1. AuAgIn3Sn (Pmm2): GGA-PBEsol volume of the conventional unit cell 143.2 Å³, number of formula units Z 1
2. Hf3TiO8 (P-43m): r²SCAN unit cell volume 128.6 Å³, number of atoms in the cell 12
3. CaHgSiO4·H2O (Cc): r²SCAN unit-cell volume (Z = 4) 472.0 Å³
4. LaCoSeO6 (P312): r2SCAN+U volume of the conventional unit cell (9 atoms) 108.5 Å³
5. B2 HfRu: PET-MAD-S 1.6 (machine-learned potential) volume of the unit cell 33.98 Å³, number of atoms in the cell 2
6. NdSeF (P4/nmm): r2SCAN+D4 unit cell volume (Z = 2) 116.0 Å³
7. lithium indium molybdate (C2/c): r2SCANh conventional cell volume 543.4 Å³, number of formula units Z 4, volume per atom 11.32 Å³
8. Ni2B (I4/mcm): DFT-LDA unit cell volume (Z = 4) 99.01 Å³, volume per atom 8.251 Å³